First-principles data

r2SCAN with HSE06 band edges gives S vacancy in ZrOS (P213) (remark: further charges may be stable) a unpaired electrons (charge +2) of 0.00, a unpaired electrons (charge +1) of 1 and a unpaired electrons (charge 0) of 0.00.
HSE06 predicts that CsBaVO₄ (P2₁2₁2₁, no. 19) has a theoretical band gap of 5.64 eV.
r²SCAN predicts that MgMn₂S₄ (P2/m, no. 10) has an energy above hull of 77 meV/atom, a cohesive energy of 3.91 eV/atom and a density of 3.34 g/cm³.
r2SCAN+rVV10 predicts that a film of cubic ZnS (110) on LiO (0001), coincidence cell 2 has a work of separation of 0.622 J/m², a shortest distance across of 1.96 Å and an interface dipole of 2.02 eV.
r²SCAN gives TiZn₂ (Fd3̄m, no. 227) a magnetisation of 0.35 T and a spin polarisation at Fermi level of 23 %.
r²SCAN gives Sr₅Ag₂Ga₂ (Cmce, no. 64) a states at the Fermi level per eV per atom of its element (Sr 4d) of 0.79, a states at the Fermi level per eV per atom of its element (Ag 4d) of 0.020, a states at the Fermi level per eV per atom of its element (Ga 4s) of 0.032 and a states at the Fermi level per eV per atom of its element (Ga 4p) of 0.87.
r2SCAN+rVV10 predicts that Fm-3m Rh(110) on Pa-3 RuTe2(110) has a shortest distance across of 2.36 Å and an interface dipole of -0.12 eV.
r²SCAN predicts that K₂Mg(CO₃)₂ (R3̄m, no. 166) (at 300 K) has a cubic forces at classical thermal displacements percent of harmonic of 14.
HSE06 with r2SCAN's spin-orbit shift gives the 2D heterostructure WSe₂/W₀.₅Mo₀.₅Te₂ a theoretical lower sheet's gap of 1.29 eV and a theoretical upper sheet's gap of 1.72 eV.
PET-OMat-S (machine-learned potential) predicts that LiBa2CuAs2 (P-6m2) has a volume of 26.5 Å³ per atom.
r²SCAN predicts that Ta₃Fe₂Ru (P4/mmm, no. 123) has an elastic constant (C11) of 371 GPa, an elastic constant (C12) of 165 GPa, an elastic constant (C13) of 163 GPa, an elastic constant (C33) of 364 GPa, an elastic constant (C44) of 79.4 GPa and an elastic constant (C66) of 77.7 GPa.
r2SCAN+rVV10 predicts that a neutral cobalt antisite on the boron site (Co_B) in Fe₇CoB₄ (Amm2, no. 38) (36-atom cell) has a density of states within about 0.4 eV of the Fermi level of 0.499 states/eV per atom, a spin polarisation near the Fermi level of -41.92 %, a net spin moment of the cell of 55.28 μB and a largest spin moment on one atom of 2.713 μB.
PBEsol predicts that Zn substituting for In (site 1 of 2) in In2PbBr6 (R3) (1 in 8) has a substitution energy of 0.95 eV.
HSE06 predicts that the oxygen self-interstitial (Oᵢ) in wakefieldite (YVO₄) has a transition level above valence band (+2/+1) of 0.36 eV, a transition level below conduction band (+2/+1) of 4.21 eV, a transition level above valence band (+1/0) of 1.08 eV, a transition level above valence band (0/-2) of 3.48 eV and a transition level below conduction band (0/-2) of 1.09 eV.
r2SCAN+rVV10 with HSE06 band edges gives Fm-3m CeO2(110) on Pnma LaGaO3(001) a valence offset (film less substrate) of -0.194 eV and a conduction offset (film less substrate) of -2.22 eV.
r2SCAN with HSE06 band edges gives lithium at the zinc position (Li_Zn) in KZn₂(BO₃)Cl₂ (R32, no. 155) (remark: further charges may be stable) a zero phonon line (electron capture at charge 0) of 3.88 eV, a relaxation energy (electron capture at charge 0) of 1.89 eV, a mean phonon energy (electron capture at charge 0) of 52 meV, a classical barrier to nonradiative capture (electron capture at charge 0) of 0.53 eV, an emission peak if radiative (electron capture at charge 0) of 1.99 eV and an emission width at 300 K (electron capture at charge 0) of 0.84 eV.